First-principles data

[r2SCAN meta-GGA] rhombohedral Ag4F8In (R-3m, #166): density of states at the Fermi energy = 0.43 per eV per atom